{"compound": "Ba2Sr4ZrO8", "space_group": "I4/mmm, tetragonal", "method": "PBEsol", "unit cell volume [Å³]": 546.9, "number of atoms in the cell": 30}
{"compound": "blue gold (AuIn2)", "method": "PET-OMAD-S (machine-learned potential)", "volume of the conventional unit cell (Z = 4) [Å³]": 279.6}
{"compound": "LaCu2BiO2Te2", "space_group": "P4mm, tetragonal", "method": "PBEsol", "unit cell volume [Å³]": 154.8, "number of formula units Z": 1, "volume per atom [Å³]": 19.35}
{"compound": "CuAl3", "space_group": "I4/mmm, tetragonal", "method": "PBEsol", "unit cell volume (Z = 2) [Å³]": 117.8, "volume per atom [Å³]": 14.73}